crystal; symmetry; method; remark; BSE-calculated cross-section σ at the first peak of the sulfur K-edge NEXAFS spectrum [Mb]
Sn4Se3S; Pm, No. 6; the Bethe-Salpeter equation for an X-ray absorption spectrum (on r2SCAN's bands); -; 0.32
MgSc4S7; Cm, No. 8; the Bethe-Salpeter equation for an X-ray absorption spectrum (on r2SCAN's bands); at one of S's 7 sites; 0.17